Simulation summary

Calculations on CsMnBr$_{3}$ in P6$_{3}$/mmc with rev-vdW-DF2 (remark: in its own antiferromagnetic order) yield a net moment of 0.00 μB/formula unit.